Computed values

SevenNet-0 (machine-learned potential) gives Ba2MgSbO6 (space group Fm-3m) a volume of the conventional unit cell (40 atoms) of 569.5 Å³.

optB88-vdW gives AgIn (space group R-3m, No. 166) a volume of the conventional unit cell (hexagonal axes, 6 atoms) of 130.5 Å³.

HSE06 gives Li2PbGeS4 (space group I-42m, No. 121) a volume of the conventional unit cell (Z = 2) of 333.6 Å³ and a volume per atom of 20.85 Å³.

r2SCAN gives BaHgSn (space group P-6m2) a volume of the conventional unit cell of 103.8 Å³, a number of atoms in the cell of 3 and a volume per atom of 34.60 Å³.

PET-MAD-S 1.6 (machine-learned potential) gives CaLaCuGa (space group F-43m, No. 216) a volume of the conventional unit cell (16 atoms) of 389.2 Å³.

HISS predicts that Ga7P3As2Sb2 (space group R3m, No. 160) has a volume of the conventional unit cell (hexagonal axes) of 963.3 Å³ and a number of formula units Z of 3.

r2SCAN predicts that ScTa40Sb8Se8 (space group P4/mmm) has a volume of the conventional unit cell (57 atoms) of 1214 Å³ and a volume per atom of 21.30 Å³.

LAK predicts that Zr2AlIn (space group Pmmm, No. 47) has a volume of the conventional unit cell of 86.03 Å³ and a number of atoms in the cell of 4.

MS0 predicts that Zn6TiO8 (space group Fm-3m) has a volume of the conventional unit cell of 632.2 Å³ and a number of formula units Z of 4.

r2SCAN+D3(BJ) predicts that ScClI2 (space group Cm) has a volume of the conventional unit cell (8 atoms) of 334.1 Å³.

r2SCAN gives Lu2Ni3P4 (space group P-4m2, No. 115) a volume of the conventional unit cell of 130.9 Å³ and a number of formula units Z of 1.

r2SCAN+rVV10 gives Rh2WO7 (space group P21) a volume of the conventional unit cell of 868.8 Å³ and a number of atoms in the cell of 80.